{"formula": "Zr2P2O", "sg": "C2/m", "case": "under biaxial strain of -3% in the (100) plane, other dimensions fixed", "xc": "PET-MAD-S 1.6 (machine-learned potential)", "energy difference ΔE with respect to the unstrained lattice [meV per atom]": 27.83, "⟨σ∥⟩ (tension positive) [GPa]": -8.276}